{"compound": "AlSiS3", "space_group": "P-31m", "method": "r2SCAN+rVV10", "vibrational entropy (50 K) [J/(mol K)]": 5.5, "vibrational entropy (100 K) [J/(mol K)]": 24.5, "vibrational entropy (200 K) [J/(mol K)]": 71.0, "vibrational entropy (298 K) [J/(mol K)]": 109.0, "vibrational entropy (600 K) [J/(mol K)]": 188.0, "vibrational entropy (1000 K) [J/(mol K)]": 249.5}
{"compound": "AlSiP", "space_group": "R3m, No. 160", "method": "r²SCAN", "vibrational entropy (50 K) [J/(mol K)]": 2.7, "vibrational entropy (100 K) [J/(mol K)]": 12.6, "vibrational entropy (200 K) [J/(mol K)]": 37.8, "vibrational entropy (298 K) [J/(mol K)]": 59.7, "vibrational entropy (600 K) [J/(mol K)]": 106.5, "vibrational entropy (1000 K) [J/(mol K)]": 143.4}
{"compound": "cotunnite-type barium hydride (BaH2)", "method": "r²SCAN", "vibrational entropy (50 K) [J/(mol K)]": 9.9, "vibrational entropy (100 K) [J/(mol K)]": 23.4, "vibrational entropy (200 K) [J/(mol K)]": 42.0, "vibrational entropy (298 K) [J/(mol K)]": 57.9, "vibrational entropy (600 K) [J/(mol K)]": 96.9, "vibrational entropy (1000 K) [J/(mol K)]": 131.4, "expt.": "standard entropy = 63 J/(mol K) (298 K)"}
{"compound": "La3FeAlS7", "space_group": "P63, No. 173", "method": "r²SCAN", "vibrational entropy (50 K) [J/(mol K)]": 40, "vibrational entropy (100 K) [J/(mol K)]": 125, "vibrational entropy (200 K) [J/(mol K)]": 271, "vibrational entropy (298 K) [J/(mol K)]": 376, "vibrational entropy (600 K) [J/(mol K)]": 575, "vibrational entropy (1000 K) [J/(mol K)]": 726}
{"compound": "Ca5SnSe6", "space_group": "C2/m, No. 12", "method": "r2SCAN+rVV10", "vibrational entropy (50 K) [J/(mol K)]": 48, "vibrational entropy (100 K) [J/(mol K)]": 158, "vibrational entropy (200 K) [J/(mol K)]": 329, "vibrational entropy (298 K) [J/(mol K)]": 442, "vibrational entropy (600 K) [J/(mol K)]": 646, "vibrational entropy (1000 K) [J/(mol K)]": 797}
{"compound": "In2VO5", "space_group": "Pna21", "method": "r2SCAN+U", "vibrational entropy (50 K) [J/(mol K)]": 9.6, "vibrational entropy (100 K) [J/(mol K)]": 37.6, "vibrational entropy (200 K) [J/(mol K)]": 101.6, "vibrational entropy (298 K) [J/(mol K)]": 157.6, "vibrational entropy (600 K) [J/(mol K)]": 278.4, "vibrational entropy (1000 K) [J/(mol K)]": 375.2}
{"compound": "Cu2P7", "space_group": "C2/m", "method": "r²SCAN", "vibrational entropy (50 K) [J/(mol K)]": 12.6, "vibrational entropy (100 K) [J/(mol K)]": 52.2, "vibrational entropy (200 K) [J/(mol K)]": 137.7, "vibrational entropy (298 K) [J/(mol K)]": 207.9, "vibrational entropy (600 K) [J/(mol K)]": 350.1, "vibrational entropy (1000 K) [J/(mol K)]": 461.7}
{"compound": "BiRuO4", "space_group": "C2/c, No. 15", "method": "r²SCAN", "vibrational entropy (50 K) [J/(mol K)]": 12.6, "vibrational entropy (100 K) [J/(mol K)]": 36.6, "vibrational entropy (200 K) [J/(mol K)]": 86.4, "vibrational entropy (298 K) [J/(mol K)]": 129.0, "vibrational entropy (600 K) [J/(mol K)]": 220.2, "vibrational entropy (1000 K) [J/(mol K)]": 292.8}
{"compound": "platinum disulfide (PtS2)", "space_group": "P63mc, No. 186", "method": "r2SCAN+rVV10", "vibrational entropy (50 K) [J/(mol K)]": 5.7, "vibrational entropy (100 K) [J/(mol K)]": 18.9, "vibrational entropy (200 K) [J/(mol K)]": 49.2, "vibrational entropy (298 K) [J/(mol K)]": 73.5, "vibrational entropy (600 K) [J/(mol K)]": 122.1, "vibrational entropy (1000 K) [J/(mol K)]": 159.6, "expt.": "PtS2 (trigonal, P-3m1): standard entropy = 75 J/(mol K)"}
{"compound": "iron(III) tantalate (FeTaO4)", "space_group": "P2/c, No. 13", "method": "r2SCAN+U", "vibrational entropy (50 K) [J/(mol K)]": 5.4, "vibrational entropy (100 K) [J/(mol K)]": 22.8, "vibrational entropy (200 K) [J/(mol K)]": 66.6, "vibrational entropy (298 K) [J/(mol K)]": 106.8, "vibrational entropy (600 K) [J/(mol K)]": 195.6, "vibrational entropy (1000 K) [J/(mol K)]": 268.2}
{"compound": "monoclinic terbium oxyhydroxide (TbO(OH))", "method": "r²SCAN", "vibrational entropy (50 K) [J/(mol K)]": 5.2, "vibrational entropy (100 K) [J/(mol K)]": 18.8, "vibrational entropy (200 K) [J/(mol K)]": 48.8, "vibrational entropy (298 K) [J/(mol K)]": 74.8, "vibrational entropy (600 K) [J/(mol K)]": 130.0, "vibrational entropy (1000 K) [J/(mol K)]": 175.2}
{"compound": "NiCo5S8", "space_group": "F-43m", "method": "r²SCAN", "vibrational entropy (50 K) [J/(mol K)]": 13, "vibrational entropy (100 K) [J/(mol K)]": 66, "vibrational entropy (200 K) [J/(mol K)]": 202, "vibrational entropy (298 K) [J/(mol K)]": 315, "vibrational entropy (600 K) [J/(mol K)]": 540, "vibrational entropy (1000 K) [J/(mol K)]": 714}